1. TiP-type zirconium monoarsenide: DFT-PBEsol conventional cell volume 158.9 Å³, number of atoms in the cell 8
2. VTaSi2 (R-3m): DFT-PBE unit cell volume (hexagonal axes, 12 atoms) 190.6 Å³, volume per atom 15.88 Å³
3. BaCa2SrTaNbO9 (No. 156): DFT-PBEsol cell volume V (Z = 1) 231.3 Å³, volume per atom 15.42 Å³
4. carbon dioxide (No. 182): PET-OMat-S (machine-learned potential) unit-cell volume (Z = 4) 107.3 Å³